First-principles data

NaNbOBr<sub>4</sub> in C2 / r2SCAN+rVV10 / mean Bader charge (Na) 0.90 e / mean Bader charge (Nb) 2.44 e / mean Bader charge (O) -1.07 e / mean Bader charge (Br) -0.57 e
Na<sub>3</sub>LiNp<sub>3</sub>Se<sub>8</sub> in R-3m / r2SCAN+rVV10 / mean Bader charge (Na) 0.86 e / mean Bader charge (Li) 0.91 e / mean Bader charge (Np) 1.90 e / mean Bader charge (Se) -1.15 e
Hf<sub>4</sub>FeCo<sub>3</sub> in I4/mmm / r2SCAN / mean Bader charge (Hf) 1.35 e / mean Bader charge (Fe) -1.36 e / mean Bader charge (Co) -1.35 e
C<sub>30</sub>H<sub>30</sub>N<sub>6</sub>O<sub>4</sub> in P-1 / r2SCAN+rVV10 / mean Bader charge (C) 0.29 e / mean Bader charge (H) 0.12 e / mean Bader charge (O) -1.15 e / mean Bader charge (N) -1.27 e